- amorphous La0.53Al0.29Sr0.18OxNy (N/(N+O) = 0.16): r2SCAN+rVV10 (remark: a learned potential made the glass; this method failed its lab check; its conductivities tend to be low) κ at 300 K in the Allen-Feldman model 0.694 W/m·K, thermal diffusivity α at 300 K 0.343 mm²/s